First-principles data

Task: estimate the r2SCAN result for PbNbSe$_{3}$ (space group No. 28).
Answer: net magnetic moment 0.00 μB per atom